Computed values

Within r2SCAN, La2PtZn3Al4 in P-4m2 is found to have a formation energy of -0.64 eV per atom.
Within PBEsol, AgSnGaF6 in P312 (-3% biaxial strain in the (11-20) plane, other dimensions held) is found to have an energy relative to the unstrained cell of 11.32 meV/atom and a mean in-plane stress, positive in tension of -4.143 GPa.
The (10-11) surface of TbAl2Si2 in P-3m1 (ending in Al over Si) was studied in r2SCAN, where its work function equals 3.50 eV.
Sb vacancy in DyPtSb in F-43m was studied in r2SCAN with HSE06 band edges (remark: further charges may be stable), where its zero phonon line (electron capture at charge +1) equals 0.62 eV, its relaxation energy (electron capture at charge +1) equals 0.05 eV, its emission peak if radiative (electron capture at charge +1) equals 0.57 eV and its emission width at 300 K (electron capture at charge +1) equals 0.12 eV.
Within r2SCAN, Sr23MgHf4O32 in Cmmm is found to have a shear modulus of 58 GPa and a Young's modulus of 144 GPa.
HgMg2S3 in P3m1 was studied in PBE0, where its calculated band gap equals 2.72 eV.
rock-salt CsH in Fm-3m was studied in r2SCAN+rVV10, where its nearest neighbours (Cs–H) equals 3.14 Å.
LaIr2B2N in I4/mmm was studied in r2SCAN, where its states at Fermi level with spin-orbit coupling equals 0.18 per eV per atom and its cohesive energy with spin-orbit coupling equals 6.68 eV/atom.
MgMnO3 ilmenite (for T = 600 K) was studied in r2SCAN+U, where its median free path (heat carriers) equals 22 nm, its median speed (heat carriers) equals 4.6 km/s and its median lifetime (heat carriers) equals 4.4 ps.
Within r2SCAN+rVV10, the 121Sb Mössbauer parameters of RbMnSbTe3 in P21/m is found to have an isomer shift against InSb (Sb) of -6.88 mm/s, a quadrupole coupling (Sb) of 2.57 mm/s, a field gradient Vzz (Sb) of -5.87 ×10²¹ V/m² and a field gradient's asymmetry (Sb) of 0.05.
Tl2VBr2Cl4 in C2/m was studied in r2SCAN+U+rVV10, where its shear modulus equals 6.1 GPa, its Young's modulus equals 16.7 GPa, its Poisson ratio equals 0.38, its density equals 5.29 g/cm³, its hydrostatic bulk modulus equals 22.3 GPa and its universal anisotropy index equals 5.0.
Cu5Se3 in P42/mnm was studied in HSE06+D3, where its largest atomic moment equals 0.14 μB and its magnetisation equals 0.08 T.
Cs3AgMg2Cl8 in P-3m1 was studied in r2SCAN+rVV10, where its nearest neighbours (Mg–Cl) equals 2.28 Å, its nearest neighbours (Ag–Cl) equals 2.73 Å and its nearest neighbours (Cs–Cl) equals 3.30 Å.
C2/m Ga2O3(100) on R-3m CuCrO2(1-102) was studied in r2SCAN+rVV10, where its work of separation equals 1.96 J/m², its shortest distance across equals 1.95 Å and its interface dipole equals 0.139 eV.
C23H32O6 in P1 was studied in r2SCAN+rVV10, where its electron effective mass equals 7.30 electron masses.
Cu3Ga in Pm-3m was studied in r2SCAN, where its absorption of a small sphere in water (400 to 700 nm) equals 24 μm²/μm³ and its absorption of a small sphere in water (700 to 1350 nm) equals 2.1 μm²/μm³.
Within HSE06, In2BiAs in P-4m2 is found to have a calculated band gap with spin-orbit coupling of 0.00 eV.
Within r2SCAN+U, Na3Ni5O10 in P-1 is found to have an energy above hull of 15 meV/atom and a density of 4.55 g/cm³.
Within r2SCAN, HfCoZn3 in P21/m is found to have a magnetic moment of 0.00 μB per atom.
Zn5In2Te8 in C2 was studied in r2SCAN+rVV10, where its density equals 5.70 g/cm³, its energy above competing phases equals 15 meV/atom and its cohesive energy equals 2.74 eV/atom.
Ni6Pt2Ge in C2/m was studied in r2SCAN, where its states at the Fermi level per eV per atom of its element (Ni 3d) equals 1.02, its states at the Fermi level per eV per atom of its element (Pt 5d) equals 0.57, its states at the Fermi level per eV per atom of its element (Ge 4s) equals 0.068 and its states at the Fermi level per eV per atom of its element (Ge 4p) equals 0.21.
YPt2Ge2 in P4/nmm was studied in HSE06, where its volume equals 18.4 Å³ per atom.
A two-dimensional crystal of In3GaTe4 (uniaxially strained by +1.5% along a shortest lattice vector) was studied in rSCAN, where its electron affinity equals 4.17 eV.
LiNbO2 (lithium niobite) in P63/mmc (for T = 300 K) was studied in r2SCAN, where its median speed (heat carriers along the worst direction) equals 3.2 km/s and its median lifetime (heat carriers along the worst direction) equals 8.8 ps.